With DFT (r2SCAN), we obtain for Ti₃NiIr₂In₂Ga (space group Amm2) a ΔHf of -0.65 eV per atom.
With DFT (r2SCAN), we obtain for Pt₅Be₄Zn (space group P4/mmm) a volume per atom of 11.9 Å³ per atom.
With hybrid DFT (HSE06), we obtain for C₁₄H₈N₆O₄Pb (space group P2₁2₁2) a calculated VBM–CBM gap of 2.98 eV.
With r2SCAN+U, we obtain for Cu8Fe2O5(PO4)4 (space group C2) a ΔHf of -1.63 eV per atom.